Calculations on beta-GaSe with rev-vdW-DF2 yield a cell volume V of 200.1 Å³ and a number of formula units Z of 4.
With SevenNet-l3i5 (machine-learned potential), we obtain for Ru₂FeCrTa₂ in C2/m, no. 12 a cell volume V of 173.7 Å³, a number of formula units Z of 2 and a volume per atom of 14.48 Å³.
Calculations on MnW₂Ti in P4/nmm, no. 129 with MACE-MPA-0 (machine-learned potential) yield a cell volume V of 119.4 Å³ and a number of atoms in the cell of 8.
Calculations on Pt₃Ho in Pm3̄m, no. 221 with r2SCAN+D4 yield a cell volume V (4 atoms) of 67.12 Å³.
Calculations on AuAgBa₃ in Pnma, no. 62 with r2SCAN+rVV10 yield a cell volume V of 789.4 Å³ and a number of atoms in the cell of 20.
Calculations on ZnTlLiS₂ in I4̄m2, no. 119 with r2SCANh yield a cell volume V (10 atoms) of 207.3 Å³ and a volume per atom of 20.73 Å³.
With r2SCAN+U, we obtain for InCoAc₂O₆ in R3̄, no. 148 a cell volume V (hexagonal axes, 30 atoms) of 389.4 Å³.
With PET-MAD-S 1.6 (machine-learned potential), we obtain for Mg₂Fr₄Se₃S in Cm, no. 8 a cell volume V of 755.1 Å³ and a number of formula units Z of 2.
With DFT (r2SCAN), we obtain for InSc₃Na₄Si₈O₂₄ in P2, no. 3 a cell volume V (Z = 1) of 458.4 Å³ and a volume per atom of 11.46 Å³.
With SCAN, we obtain for ScZnSe₂ in R3̄m, no. 166 a cell volume V (hexagonal axes) of 246.5 Å³, a number of atoms in the cell of 12 and a volume per atom of 20.54 Å³.
Calculations on PtCoAs in P4/nmm, no. 129 with DFT (r2SCAN) yield a cell volume V of 82.63 Å³ and a number of formula units Z of 2.
With DFT (r2SCAN), we obtain for Ba5Au in P4/mmm a cell volume V (6 atoms) of 319.6 Å³.
With optB88-vdW, we obtain for Tl₂As₂TiS₆ in P3̄, no. 147 a cell volume V of 277.8 Å³ and a number of formula units Z of 1.
Calculations on VZn3Ga3 in R-3m with DFT (r2SCAN) yield a cell volume V (hexagonal axes, 21 atoms) of 326.3 Å³.
With DFT (LDA), we obtain for Ag3NbS3Se in R3m a cell volume V (hexagonal axes) of 605.2 Å³ and a number of formula units Z of 3.
With DFT-PBEsol, we obtain for W₂VN₃ in P6̄2c, no. 190 a cell volume V of 114.6 Å³ and a number of formula units Z of 2.
With DFT (r2SCAN), we obtain for La₂N₃H₃ in C2/m, no. 12 a cell volume V of 465.9 Å³ and a number of formula units Z of 4.
With Stillinger-Weber (force field), we obtain for CdS in Cm, no. 8 a cell volume V (Z = 12) of 596.1 Å³ and a volume per atom of 24.84 Å³.
Calculations on NbRbF₆ in R3̄, no. 148 with DFT (r2SCAN) yield a cell volume V (hexagonal axes, 24 atoms) of 388.1 Å³ and a volume per atom of 16.17 Å³.
With DFT (LDA), we obtain for Ga₃CuAgLa in P6̄m2, no. 187 a cell volume V (Z = 1) of 106.4 Å³.
With DFT (r2SCAN), we obtain for ZrAs₂O₆F₂ in P3̄, no. 147 a cell volume V of 176.1 Å³ and a number of formula units Z of 1.
Calculations on SiSSe in P3m1 with rVV10 yield a cell volume V (Z = 1) of 61.40 Å³.
Calculations on Ni2GeSi in P4/mmm with MACE-MPA-0 (machine-learned potential) yield a cell volume V of 51.04 Å³ and a number of formula units Z of 1.
Calculations on In₂Bi₂STe₅ in R3m, no. 160 with r2SCAN+rVV10 yield a cell volume V (hexagonal axes) of 951.0 Å³ and a number of formula units Z of 3.